Computed values

Task: estimate the r2SCAN meta-GGA result for ReMoCs₃O₈ (No. 160).
Answer: electric field gradient (EFG) Vzz at molybdenum nuclei -1.44 ×10²¹ V/m², Mo-site field-gradient asymmetry parameter 0.00, magnitude of CQ(Mo) 0.765 MHz, highest Mo NQR frequency 0.229 MHz, electric field gradient (EFG) Vzz at rhenium nuclei 0.69 ×10²¹ V/m² and Re-site field-gradient asymmetry parameter 0.00

Q: What does r2SCAN meta-GGA give for Y4NiAg3 (P4/mmm)?
A: The electric field gradient (EFG) Vzz at nickel nuclei is 0.47 ×10²¹ V/m², the Ni-site field-gradient asymmetry parameter is 0.00, the magnitude of CQ(Ni) is 1.86 MHz and the highest Ni NQR frequency is 0.930 MHz.

Task: estimate the r2SCAN meta-GGA result for PdLaSr₂Ba (No. 123).
Answer: electric field gradient (EFG) Vzz at barium nuclei 1.69 ×10²¹ V/m², Ba-site field-gradient asymmetry parameter 0.00, magnitude of CQ(Ba) 9.67 MHz, highest Ba NQR frequency 4.84 MHz, electric field gradient (EFG) Vzz at strontium nuclei -9.45 ×10²¹ V/m² and Sr-site field-gradient asymmetry parameter 0.15

Q: What does r2SCAN meta-GGA give for Sr9Pb3N2 (P-3m1)?
A: The electric field gradient (EFG) Vzz at nitrogen nuclei is 0.16 ×10²¹ V/m², the N-site field-gradient asymmetry parameter is 0.00, the magnitude of CQ(N) is 0.079 MHz and the highest N NQR frequency is 0.059 MHz.

Task: estimate the r2SCAN meta-GGA result for RhMgAgF₆ (No. 163).
Answer: electric field gradient (EFG) Vzz at silver nuclei -2.78 ×10²¹ V/m², Ag-site field-gradient asymmetry parameter 0.00, electric field gradient (EFG) Vzz at magnesium nuclei 0.61 ×10²¹ V/m², Mg-site field-gradient asymmetry parameter 0.00, magnitude of CQ(Mg) 2.96 MHz and highest Mg NQR frequency 0.888 MHz

Q: What does r2SCAN meta-GGA give for Sc8AsP3Te4 (R-3m)?
A: The electric field gradient (EFG) Vzz at arsenic nuclei is 0.16 ×10²¹ V/m², the As-site field-gradient asymmetry parameter is 0.00, the magnitude of CQ(As) is 1.18 MHz, the highest As NQR frequency is 0.592 MHz, the electric field gradient (EFG) Vzz at phosphorus nuclei is -0.13 ×10²¹ V/m² and the P-site field-gradient asymmetry parameter is 0.21.

Task: estimate the r2SCAN meta-GGA result for Sr₂FeC₂N₂ (No. 72).
Answer: electric field gradient (EFG) Vzz at strontium nuclei -3.32 ×10²¹ V/m², Sr-site field-gradient asymmetry parameter 0.94, magnitude of CQ(Sr) 24.5 MHz, highest Sr NQR frequency 3.78 MHz, electric field gradient (EFG) Vzz at iron nuclei -8.35 ×10²¹ V/m² and Fe-site field-gradient asymmetry parameter 0.10

Task: estimate the r2SCAN meta-GGA result for Zn₂Cu₉Y₃ (No. 71).
Answer: electric field gradient (EFG) Vzz at zinc nuclei 4.66 ×10²¹ V/m², Zn-site field-gradient asymmetry parameter 0.39, magnitude of CQ(Zn) 13.7 MHz and highest Zn NQR frequency 4.01 MHz

Q: What does r²SCAN+rVV10 give for RbAg2Br2Cl (P21/m)?
A: The electric field gradient (EFG) Vzz at chlorine nuclei is 7.26 ×10²¹ V/m², the Cl-site field-gradient asymmetry parameter is 0.76, the magnitude of CQ(Cl) is 14.3 MHz and the highest Cl NQR frequency is 7.83 MHz.

Q: What does r²SCAN+U give for IrNpSrO₆ (No. 163)?
A: The electric field gradient (EFG) Vzz at strontium nuclei is -6.35 ×10²¹ V/m², the Sr-site field-gradient asymmetry parameter is 0.30, the magnitude of CQ(Sr) is 46.8 MHz, the highest Sr NQR frequency is 7.75 MHz, the electric field gradient (EFG) Vzz at oxygen nuclei is 8.13 ×10²¹ V/m² and the O-site field-gradient asymmetry parameter is 0.62.

Task: estimate the r2SCAN meta-GGA result for NaBiCdO4 (Imma).
Answer: electric field gradient (EFG) Vzz at sodium nuclei -0.42 ×10²¹ V/m², Na-site field-gradient asymmetry parameter 0.43, magnitude of CQ(Na) 1.05 MHz, highest Na NQR frequency 0.539 MHz, electric field gradient (EFG) Vzz at bismuth nuclei -39.1 ×10²¹ V/m² and Bi-site field-gradient asymmetry parameter 0.68

Q: What does r2SCAN meta-GGA give for Sc3Hf3TiN8 (R-3m)?
A: The electric field gradient (EFG) Vzz at scandium nuclei is -0.89 ×10²¹ V/m², the Sc-site field-gradient asymmetry parameter is 0.04, the magnitude of CQ(Sc) is 4.75 MHz, the highest Sc NQR frequency is 1.02 MHz, the electric field gradient (EFG) Vzz at hafnium nuclei is -8.24 ×10²¹ V/m² and the Hf-site field-gradient asymmetry parameter is 0.44.

Q: What does r2SCAN meta-GGA give for Ga₄Ir₂RuSr (No. 166)?
A: The electric field gradient (EFG) Vzz at strontium nuclei is -2.08 ×10²¹ V/m², the Sr-site field-gradient asymmetry parameter is 0.00, the magnitude of CQ(Sr) is 15.4 MHz, the highest Sr NQR frequency is 2.56 MHz, the electric field gradient (EFG) Vzz at ruthenium nuclei is -3.00 ×10²¹ V/m² and the Ru-site field-gradient asymmetry parameter is 0.00.

Task: estimate the r2SCAN meta-GGA result for Cd₂EuP₂ (No. 164).
Answer: electric field gradient (EFG) Vzz at phosphorus nuclei -0.45 ×10²¹ V/m² and P-site field-gradient asymmetry parameter 0.00

Q: What does r²SCAN+rVV10 give for NiNbFr₂S₄ (No. 70)?
A: The electric field gradient (EFG) Vzz at niobium nuclei is -7.98 ×10²¹ V/m², the Nb-site field-gradient asymmetry parameter is 0.30, the magnitude of CQ(Nb) is 61.7 MHz, the highest Nb NQR frequency is 10.2 MHz, the electric field gradient (EFG) Vzz at sulfur nuclei is 4.19 ×10²¹ V/m² and the S-site field-gradient asymmetry parameter is 0.01.

Q: What does r2SCAN meta-GGA give for Al₄RuLaSi₂ (No. 123)?
A: The electric field gradient (EFG) Vzz at silicon nuclei is 0.99 ×10²¹ V/m² and the Si-site field-gradient asymmetry parameter is 0.00.

Q: What does r²SCAN+U+rVV10 give for MoFeCl₆ (No. 163)?
A: The electric field gradient (EFG) Vzz at chlorine nuclei is -11.6 ×10²¹ V/m², the Cl-site field-gradient asymmetry parameter is 0.36, the magnitude of CQ(Cl) is 22.9 MHz and the highest Cl NQR frequency is 11.7 MHz.

Task: estimate the r2SCAN meta-GGA result for ordered Zr₀.₅Ti₀.₅CoIrZn (No. 115).
Answer: electric field gradient (EFG) Vzz at titanium nuclei 0.25 ×10²¹ V/m², Ti-site field-gradient asymmetry parameter 0.64, magnitude of CQ(Ti) 1.46 MHz and highest Ti NQR frequency 0.300 MHz

Task: estimate the r2SCAN meta-GGA result for Ca6AgGa (I4/mmm).
Answer: electric field gradient (EFG) Vzz at silver nuclei 0.48 ×10²¹ V/m², Ag-site field-gradient asymmetry parameter 0.00, electric field gradient (EFG) Vzz at gallium nuclei 0.16 ×10²¹ V/m², Ga-site field-gradient asymmetry parameter 0.00, magnitude of CQ(Ga) 0.676 MHz and highest Ga NQR frequency 0.338 MHz

Task: estimate the r²SCAN+U+rVV10 result for MnK₄Br₆ (No. 167).
Answer: electric field gradient (EFG) Vzz at manganese nuclei -0.041 ×10²¹ V/m², Mn-site field-gradient asymmetry parameter 0.00, magnitude of CQ(Mn) 0.325 MHz, highest Mn NQR frequency 0.098 MHz, electric field gradient (EFG) Vzz at bromine nuclei 10.5 ×10²¹ V/m² and Br-site field-gradient asymmetry parameter 0.26

Q: What does r²SCAN+U give for cryolite-type sodium hexafluoronickelate(III)?
A: The electric field gradient (EFG) Vzz at nickel nuclei is 16.6 ×10²¹ V/m², the Ni-site field-gradient asymmetry parameter is 0.09, the magnitude of CQ(Ni) is 65.2 MHz and the highest Ni NQR frequency is 32.6 MHz.

Q: What does r²SCAN+U give for copper(II) tantalate (CuTa₂O₆) (No. 12)?
A: The electric field gradient (EFG) Vzz at copper nuclei is 16.9 ×10²¹ V/m², the Cu-site field-gradient asymmetry parameter is 0.50, the magnitude of CQ(Cu) is 89.7 MHz, the highest Cu NQR frequency is 46.7 MHz, the electric field gradient (EFG) Vzz at tantalum nuclei is -18.1 ×10²¹ V/m² and the Ta-site field-gradient asymmetry parameter is 0.87.

Q: What does r2SCAN meta-GGA give for Rh2ZnIn (P4/mmm)?
A: The electric field gradient (EFG) Vzz at zinc nuclei is 0.43 ×10²¹ V/m², the Zn-site field-gradient asymmetry parameter is 0.00, the magnitude of CQ(Zn) is 1.27 MHz, the highest Zn NQR frequency is 0.380 MHz, the electric field gradient (EFG) Vzz at indium nuclei is -0.59 ×10²¹ V/m² and the In-site field-gradient asymmetry parameter is 0.00.

Task: estimate the r2SCAN meta-GGA result for Eu(CH₃ON)₂(HCO₂)₃ (No. 5).
Answer: electric field gradient (EFG) Vzz at nitrogen nuclei -5.34 ×10²¹ V/m², N-site field-gradient asymmetry parameter 0.25, magnitude of CQ(N) 2.64 MHz and highest N NQR frequency 2.15 MHz